Simulation summary

| Crystal | Space group | Method | Remark | Formation energy from the elements [eV/atom] |
|---|---|---|---|---|
| trigonal Ga2AlNP2 | P3m1 | DFT (PBEsol) | - | -0.33 |
| trigonal Mg3BiSb | P3m1 | r2SCAN meta-GGA | - | -0.40 |
| cubic PtSiS | P213 | r2SCAN meta-GGA | - | -0.80 |
| Mg2HgZn2Te5 | I-4m2 | DFT-LDA | doubtful: it includes the strain energy of another functional's geometry | -0.49 |